Calculations on a film of SrF2(111) on hexagonal Co(0001) with r2SCAN+rVV10 (remark: an idealized interface; this method failed its lab check) yield an inverse interface capacitance with relaxed ions of -0.3 m²/F and an added equivalent oxide thickness with relaxed ions of -0.1 Å.